DFT results

## tetragonal MgRu2Ir3 [No. 99]
DFT-r2SCAN results
lowest principal value of ρe-ph at 300 K from the r2SCAN functional: 12.19 μΩ·cm
maximum-to-minimum directional resistivity ratio from the r²SCAN functional: 3.20
r2SCAN electron-phonon resistivity at 77 K in the Ziman approximation: 2.33 μΩ·cm
phonon-limited temperature coefficient of resistivity α (r2SCAN, 300 K): 0.363 % per K
Drude mean free time of electrons at 300 K from the r2SCAN functional: 7.6 fs
r2SCAN plasma frequency: 6.39 eV

## Hg3InS4 [I-42m]
DFT-r2SCAN results
lowest principal value of ρe-ph at 300 K from the r2SCAN functional: 78.35 μΩ·cm
maximum-to-minimum directional resistivity ratio from the r²SCAN functional: 1.03
r2SCAN electron-phonon resistivity at 77 K in the Ziman approximation: 13.02 μΩ·cm
phonon-limited temperature coefficient of resistivity α (r2SCAN, 300 K): 0.362 % per K
Drude mean free time of electrons at 300 K from the r2SCAN functional: 7.0 fs
r2SCAN plasma frequency: 2.97 eV